RbZr5ON5 (P21/m) by DFT (r2SCAN) => cell volume V (Z = 2) 317.3 Å³
Ge3Si (Cm) by DFT (LDA) => cell volume V (8 atoms) 171.7 Å³
AlIn2P3 (P6_322) by PET-OMat-S (machine-learned potential) => cell volume V (12 atoms) 239.5 Å³
W3Zn2CdAl6 (Fmmm) by PET-OMAD-S (machine-learned potential) => cell volume V (48 atoms) 721.4 Å³
Cd2P3 (C2/m) by DFT (PBEsol) => cell volume V 412.5 Å³, number of formula units Z 4, volume per atom 20.62 Å³
WZr3C4 (Amm2) by DFT (r2SCAN) => cell volume V 246.9 Å³, number of formula units Z 2, volume per atom 15.43 Å³
Cs6Cr2O7 (P2_1/c) by r2SCAN+U => cell volume V 702.0 Å³, number of atoms in the cell 30
Mo2NiP (C2/m) by DFT (r2SCAN) => cell volume V 417.0 Å³, number of formula units Z 8
D1a WNi4 by DFT (PBEsol) => cell volume V 112.8 Å³, number of atoms in the cell 10
AuAg2 (I4/mmm) by DFT (PBEsol) => cell volume V 101.1 Å³, number of formula units Z 2
Al4P2SbAs (Pm) by GFN1-xTB (tight binding) => cell volume V 177.5 Å³, number of formula units Z 1
Ta6PtAl (Pm-3) by DFT (PBEsol) => cell volume V (Z = 1) 135.9 Å³
Zr2AuZn (Amm2) by DFT (r2SCAN) => cell volume V (8 atoms) 156.3 Å³, volume per atom 19.54 Å³
Ru2Si (Pnma) by DFT (PBEsol) => cell volume V 154.3 Å³, number of atoms in the cell 12
TaIr3Al2 (P6_3/mmc) by r2SCAN+rVV10+SOC => cell volume V (Z = 2) 177.7 Å³, volume per atom 14.81 Å³
Hg2GeSe4 (C2) by PET-OMAD-S (machine-learned potential) => cell volume V (Z = 2) 363.5 Å³